DFT results

GaPdO2 (P6_3/mmc); DFT (r2SCAN); unit cell volume (Z = 2) 90.21 Å³
Ga4Ru4Ca3 (I-43m); DFT (r2SCAN); cell volume V 443.1 Å³; number of atoms in the cell 22
Rh4MgSr2Sb3 (P-4m2); DFT (r2SCAN); cell volume V (10 atoms) 214.9 Å³; volume per atom 21.49 Å³
Al3Ni2Pt (P4/mmm); MS2; unit cell volume (Z = 1) 75.22 Å³; volume per atom 12.54 Å³
HgAs4Sb4S (R3m); DFT (PBEsol); unit-cell volume (hexagonal axes) 913.5 Å³; number of formula units Z 3
antiferrodistortive TiSrO3; CHGNet 0.3.0 (machine-learned potential); unit cell volume 245.2 Å³; number of atoms in the cell 20
PtZrGe (Pnma); DFT (PBEsol); volume of the unit cell (12 atoms) 201.5 Å³
Nb3TiC2P2 (P3m1); r²SCAN+SOC; cell volume 106.9 Å³; number of atoms in the cell 8; volume per atom 13.37 Å³
In3Sb2As (I-4m2); r²SCAN+D4; cell volume V 390.7 Å³; number of atoms in the cell 12
InMgSr4Ba2 (P4mm); DFT (PBEsol); cell volume V (Z = 1) 357.0 Å³; volume per atom 44.62 Å³
Zr3Si3N8 (R-3m); BLYP; unit-cell volume (hexagonal axes) 480.3 Å³; number of atoms in the cell 42
In6Pt10Pd (C2/m); DFT (r2SCAN); unit-cell volume 589.6 Å³; number of atoms in the cell 34
HgGeF3 (P-1); r²SCAN+rVV10; volume of the unit cell (10 atoms) 186.2 Å³
Al2Cd (P-3m1); DFT-LDA; unit cell volume 53.01 Å³; number of formula units Z 1
FeSeS (P2_13); DFT (r2SCAN); unit-cell volume 174.6 Å³; number of atoms in the cell 12
ZnNaGe (Imm2); DFT (r2SCAN); conventional cell volume (12 atoms) 231.8 Å³
YInTe2 (P4/mmm); SevenNet-0 (machine-learned potential); unit cell volume 120.8 Å³; number of atoms in the cell 4; volume per atom 30.21 Å³
Nb5B6 (Cmmm); DFT (r2SCAN); unit cell volume (22 atoms) 237.8 Å³
Mg4SiTe6 (Cc); r²SCANh; unit-cell volume 1421 Å³; number of atoms in the cell 44
Al2CoIr2FeTa2 (P-4m2); hybrid DFT (HSE06) (remark: doubtful); cell volume (8 atoms) 116.2 Å³; volume per atom 14.53 Å³
Sn3MnHf5 (P6_3/mcm); DFT (PBE); unit cell volume (18 atoms) 373.5 Å³
Mg4LaSi3 (P4/mmm); HISS; unit cell volume 169.7 Å³; number of atoms in the cell 8
PbOF (C2/c); optB86b-vdW; volume of the conventional unit cell (Z = 8) 364.6 Å³
SiO2 (P6_222); DFT (r2SCAN); cell volume (9 atoms) 122.9 Å³
wurtzite CdS (P6_3mc); PET-OMAD-S+D3(BJ) (machine-learned potential); cell volume V 96.16 Å³; number of atoms in the cell 4
ordered CdS0.25Se0.5Te0.25 (R3m); PET-MAD-S 1.6 (machine-learned potential); volume of the unit cell (hexagonal axes, 24 atoms) 705.7 Å³
Hf2In2N (R-3m); DFT (r2SCAN); conventional cell volume (hexagonal axes) 843.3 Å³; number of atoms in the cell 45; volume per atom 18.74 Å³
NiYGe2 (Amm2); hybrid DFT (HSE06); volume of the unit cell (8 atoms) 161.8 Å³
Ni6FeMn (Cmmm); MEAM (force field); unit cell volume (Z = 4) 360.6 Å³
CdPd5S (P4/mmm); DFT (r2SCAN); volume of the conventional unit cell 109.6 Å³; number of atoms in the cell 7
NbTiB4 (P6/mmm); DFT (r2SCAN); unit cell volume (Z = 1) 53.16 Å³
TiZrSe4 (P2/m); optB88-vdW; cell volume V 146.3 Å³; number of formula units Z 1